r²SCAN+rVV10 with HSE06 band edges gives R-3m MgAl2Se4(0001) on P-3m1 Ge2Sb2Te5(0001) a hole barrier from MgAl<sub>2</sub>Se<sub>4</sub> into Ge<sub>2</sub>Sb<sub>2</sub>Te<sub>5</sub> of -0.687 eV and an electron barrier from Ge<sub>2</sub>Sb<sub>2</sub>Te<sub>5</sub> into MgAl<sub>2</sub>Se<sub>4</sub> of 0.939 eV.
r²SCAN+rVV10 with HSE06 band edges gives an AgBr (100) (Fm-3m)/Al<sub>2</sub>O<sub>3</sub> (100) (C2/m) junction a hole barrier from AgBr into Al<sub>2</sub>O<sub>3</sub> of 1.92 eV and an electron barrier from Al<sub>2</sub>O<sub>3</sub> into AgBr of -2.78 eV.
r²SCAN+rVV10 with HSE06 band edges gives a MoO<sub>3</sub> (100) (Pnma)/La<sub>2</sub>TiO<sub>5</sub> (100) (Pnma) junction, lattice match 2 a hole barrier from MoO<sub>3</sub> into La<sub>2</sub>TiO<sub>5</sub> of -0.0432 eV and an electron barrier from La<sub>2</sub>TiO<sub>5</sub> into MoO<sub>3</sub> of -1.93 eV.
r²SCAN+rVV10 with HSE06 band edges gives a Mg<sub>2</sub>Ge (111) (Fm-3m)/GaAs (110) (F-43m) junction a hole barrier from Mg<sub>2</sub>Ge into GaAs of 0.436 eV and an electron barrier from GaAs into Mg<sub>2</sub>Ge of -0.449 eV.
r²SCAN+rVV10 with HSE06 band edges predicts that a CaTe (100) (Fm-3m)/InP (110) (F-43m) junction has a hole barrier from CaTe into InP of 0.112 eV and an electron barrier from InP into CaTe of 0.754 eV.
r²SCAN+rVV10 with HSE06 band edges gives a RbTbSe<sub>2</sub> (0001) (R-3m)/Al<sub>2</sub>O<sub>3</sub> (0001) (R-3c) junction, lattice match 2 (remark: 4f levels left out) a hole barrier from RbTbSe<sub>2</sub> into Al<sub>2</sub>O<sub>3</sub> of 4.56 eV and an electron barrier from Al<sub>2</sub>O<sub>3</sub> into RbTbSe<sub>2</sub> of -1.09 eV.
r²SCAN+rVV10 with HSE06 band edges predicts that F-43m BP(100) on Fm-3m PbTe(100) has a hole barrier from BP into PbTe of -0.30 eV.
r²SCAN+rVV10 predicts that a GaSb (110) (F-43m)/CuGaTe<sub>2</sub> (110) (I-42d) junction has a hole barrier from GaSb into CuGaTe<sub>2</sub> of 0.15 eV.
r²SCAN+rVV10 with HSE06 band edges predicts that a SrS (100) (Fm-3m)/SrH<sub>2</sub> (011) (Pnma) junction has a hole barrier from SrS into SrH<sub>2</sub> of 0.451 eV and an electron barrier from SrH<sub>2</sub> into SrS of -0.343 eV.
r²SCAN+rVV10 with HSE06 band edges predicts that F-43m AlSb(110) on F-43m CdS(110) has a hole barrier from AlSb into CdS of 1.85 eV and an electron barrier from CdS into AlSb of 1.30 eV.
r²SCAN+rVV10 with HSE06 band edges predicts that a WSe<sub>2</sub> (0001) (P6<sub>3</sub>/mmc)/SrMg<sub>2</sub>Sb<sub>2</sub> (10-11) (P-3m1) junction, lattice match 2 has a hole barrier from WSe<sub>2</sub> into SrMg<sub>2</sub>Sb<sub>2</sub> of -1.14 eV and an electron barrier from SrMg<sub>2</sub>Sb<sub>2</sub> into WSe<sub>2</sub> of -1.02 eV.
r²SCAN+rVV10 with HSE06 band edges predicts that an AlP (110) (F-43m)/InGaZnO<sub>4</sub> (11-20) (R3m) junction has a hole barrier from AlP into InGaZnO<sub>4</sub> of 1.67 eV and an electron barrier from InGaZnO<sub>4</sub> into AlP of 0.946 eV.
r²SCAN+rVV10 with HSE06 band edges gives an YN (100) (Fm-3m)/ZrO<sub>2</sub> (110) (Pca2<sub>1</sub>) junction, lattice match 2 a hole barrier from YN into ZrO<sub>2</sub> of 2.31 eV and an electron barrier from ZrO<sub>2</sub> into YN of -2.13 eV.
r²SCAN+rVV10 with HSE06 band edges gives a CaF<sub>2</sub> (111) (Fm-3m)/GaN (0001)A (P6<sub>3</sub>mc) junction a hole barrier from CaF<sub>2</sub> into GaN of -3.58 eV and an electron barrier from GaN into CaF<sub>2</sub> of 2.71 eV.
r²SCAN+rVV10 with HSE06 band edges gives a PbTiO<sub>3</sub> (100) (Pm-3m)/Bi<sub>2</sub>TeO<sub>6</sub> (010) (Cmce) junction a hole barrier from PbTiO<sub>3</sub> into Bi<sub>2</sub>TeO<sub>6</sub> of 1.02 eV and an electron barrier from Bi<sub>2</sub>TeO<sub>6</sub> into PbTiO<sub>3</sub> of 0.76 eV.
r²SCAN+rVV10 with HSE06 band edges predicts that a Rb<sub>2</sub>Se<sub>3</sub> (010) (Cmc2<sub>1</sub>)/AlAs (100) (F-43m) junction has a hole barrier from Rb<sub>2</sub>Se<sub>3</sub> into AlAs of -0.20 eV and an electron barrier from AlAs into Rb<sub>2</sub>Se<sub>3</sub> of -0.64 eV.
r²SCAN+rVV10 with HSE06 band edges predicts that a HfSiO<sub>4</sub> (100) (I4<sub>1</sub>/amd)/AgGaSe<sub>2</sub> (101) (I-42d) junction has a hole barrier from HfSiO<sub>4</sub> into AgGaSe<sub>2</sub> of -3.43 eV and an electron barrier from AgGaSe<sub>2</sub> into HfSiO<sub>4</sub> of 2.47 eV.
r²SCAN+rVV10 with HSE06 band edges gives a Si<sub>3</sub>N<sub>4</sub> (10-10) (P31c)/AgCoO<sub>2</sub> (10-14) (P6<sub>3</sub>/mmc) junction a hole barrier from Si<sub>3</sub>N<sub>4</sub> into AgCoO<sub>2</sub> of 0.0954 eV and an electron barrier from AgCoO<sub>2</sub> into Si<sub>3</sub>N<sub>4</sub> of 3.44 eV.
r²SCAN+rVV10 with HSE06 band edges predicts that a Ga<sub>4</sub>GeO<sub>8</sub> (20-1) (C2/m)/MgTe (10-10) (P6<sub>3</sub>mc) junction, lattice match 2 has a hole barrier from Ga<sub>4</sub>GeO<sub>8</sub> into MgTe of -3.00 eV and an electron barrier from MgTe into Ga<sub>4</sub>GeO<sub>8</sub> of -1.86 eV.
r²SCAN+rVV10 with HSE06 band edges gives a Li<sub>3</sub>NbO<sub>4</sub> (100) (I-43m)/NaMgAs (001) (P4/nmm) junction a hole barrier from Li<sub>3</sub>NbO<sub>4</sub> into NaMgAs of -4.30 eV and an electron barrier from NaMgAs into Li<sub>3</sub>NbO<sub>4</sub> of -0.57 eV.
r²SCAN+rVV10 with HSE06 band edges gives a KPrTe<sub>2</sub> (10-14) (R-3m)/Si (110) (Fd-3m) junction (remark: 4f levels left out) a hole barrier from KPrTe<sub>2</sub> into Si of -0.0851 eV and an electron barrier from Si into KPrTe<sub>2</sub> of 0.400 eV.
r²SCAN+rVV10 with HSE06 band edges gives an Ag<sub>2</sub>SO<sub>4</sub> (011) (Fddd)/Bi<sub>2</sub>S<sub>3</sub> (100) (Pnma) junction a hole barrier from Ag<sub>2</sub>SO<sub>4</sub> into Bi<sub>2</sub>S<sub>3</sub> of -0.05 eV.
r²SCAN+rVV10 with HSE06 band edges gives R-3m SrZrN2(10-14) on Fm-3m Cs2PtCl6(110) a hole barrier from SrZrN<sub>2</sub> into Cs<sub>2</sub>PtCl<sub>6</sub> of 1.64 eV and an electron barrier from Cs<sub>2</sub>PtCl<sub>6</sub> into SrZrN<sub>2</sub> of -0.372 eV.
r²SCAN+rVV10 with HSE06 band edges predicts that a Cu<sub>2</sub>CdGeTe<sub>4</sub> (110) (I-42m)/KBiS<sub>2</sub> (10-14) (R-3m) junction has a hole barrier from Cu<sub>2</sub>CdGeTe<sub>4</sub> into KBiS<sub>2</sub> of 1.23 eV.
r²SCAN+rVV10 with HSE06 band edges gives a MoTe<sub>2</sub> (0001) (P6<sub>3</sub>/mmc)/ZnV<sub>2</sub>O<sub>6</sub> (201) (C2/m) junction a hole barrier from MoTe<sub>2</sub> into ZnV<sub>2</sub>O<sub>6</sub> of 2.87 eV and an electron barrier from ZnV<sub>2</sub>O<sub>6</sub> into MoTe<sub>2</sub> of 0.492 eV.
r²SCAN+rVV10 with HSE06 band edges gives a CdTe (110) (F-43m)/Pb<sub>2</sub>O<sub>3</sub> (100) (P2<sub>1</sub>/c) junction a hole barrier from CdTe into Pb<sub>2</sub>O<sub>3</sub> of 1.67 eV and an electron barrier from Pb<sub>2</sub>O<sub>3</sub> into CdTe of 0.97 eV.
HSE06 gives a ZnSe (100) (F-43m)/AlAs (100) (F-43m) junction, lattice match 2 a hole barrier from ZnSe into AlAs of -0.17 eV. Experiment gives the interface of ZnSe with AlAs a valence band offset of 0.4 eV (AlAs's edge is the higher).
r²SCAN+rVV10 with HSE06 band edges predicts that an Al<sub>2</sub>O<sub>3</sub> (100) (C2/m)/AgGaS<sub>2</sub> (101) (I-42d) junction has a hole barrier from Al<sub>2</sub>O<sub>3</sub> into AgGaS<sub>2</sub> of -2.66 eV and an electron barrier from AgGaS<sub>2</sub> into Al<sub>2</sub>O<sub>3</sub> of 1.70 eV.
r²SCAN+rVV10 with HSE06 band edges gives a HfO<sub>2</sub> (010) (Pbca)/Sc<sub>4</sub>C<sub>3</sub> (100) (I-43d) junction a hole barrier from HfO<sub>2</sub> into Sc<sub>4</sub>C<sub>3</sub> of -5.26 eV and an electron barrier from Sc<sub>4</sub>C<sub>3</sub> into HfO<sub>2</sub> of -0.22 eV.
r²SCAN+rVV10 with HSE06 band edges gives a Sr<sub>3</sub>Ti<sub>2</sub>O<sub>7</sub> (001) (I4/mmm)/ZnS (110) (F-43m) junction, lattice match 2 a hole barrier from Sr<sub>3</sub>Ti<sub>2</sub>O<sub>7</sub> into ZnS of 0.0884 eV and an electron barrier from ZnS into Sr<sub>3</sub>Ti<sub>2</sub>O<sub>7</sub> of 0.137 eV.
r²SCAN+rVV10 with HSE06 band edges predicts that a La<sub>2</sub>Zr<sub>2</sub>O<sub>7</sub> (110) (Fd-3m)/BaSrTi<sub>2</sub>O<sub>6</sub> (100) (I4mm) [perovskite (110)] junction has a hole barrier from La<sub>2</sub>Zr<sub>2</sub>O<sub>7</sub> into BaSrTi<sub>2</sub>O<sub>6</sub> of 0.0775 eV and an electron barrier from BaSrTi<sub>2</sub>O<sub>6</sub> into La<sub>2</sub>Zr<sub>2</sub>O<sub>7</sub> of 2.32 eV.
r²SCAN+rVV10 with HSE06 band edges gives Pnma NaMgF3(101) on C2/c BiVO4(010) a hole barrier from NaMgF<sub>3</sub> into BiVO<sub>4</sub> of -2.33 eV and an electron barrier from BiVO<sub>4</sub> into NaMgF<sub>3</sub> of 4.15 eV.